At the r2SCAN level, La2Ir5B4 (space group Fmmm) shows a unit cell volume of 637.1 Å³, a number of formula units Z of 4 and a volume per atom of 14.48 Å³.

According to MACE-MPA-0 (machine-learned potential), MoNbTa4 (space group Amm2) has a unit cell volume (12 atoms) of 213.1 Å³ and a volume per atom of 17.76 Å³.

At the r2SCAN level, SiSn (space group Imm2) shows a unit cell volume of 228.8 Å³ and a number of formula units Z of 4.

At the vdW-DF2 level, BiLiS (space group P2_1/m) shows a unit cell volume (6 atoms) of 164.8 Å³ and a volume per atom of 27.46 Å³.

At the r²SCAN+rVV10 level, MgScNiCu (space group F-43m) shows a unit cell volume of 242.5 Å³, a number of formula units Z of 4 and a volume per atom of 15.15 Å³.

According to PBE, Ti5ZrN6 (space group C2/m) has a unit cell volume (24 atoms) of 240.7 Å³.

According to SevenNet-l3i5 (machine-learned potential), Pt2LaMg2 (space group I4/mmm) has a unit cell volume of 211.1 Å³, a number of atoms in the cell of 10 and a volume per atom of 21.11 Å³.

At the r²SCAN+rVV10 level, TaCuNaCsTe2Se2 (space group Ama2) shows a unit cell volume of 1116 Å³ and a number of formula units Z of 4.

According to r2SCAN, Cu3DyBa2O7 (space group Pmmm) has a unit cell volume of 171.7 Å³ and a number of formula units Z of 1.

At the EAM (force field) level, MgZr3 (space group Pm-3m) shows a unit cell volume (Z = 1) of 90.07 Å³.

According to PBEsol, Co3Pd3Si2Ge (space group Pm) has a unit cell volume (Z = 1) of 114.7 Å³ and a volume per atom of 12.74 Å³.

According to MS-B86bl, HfSnO4 (space group Cmmm) has a unit cell volume (Z = 2) of 150.3 Å³.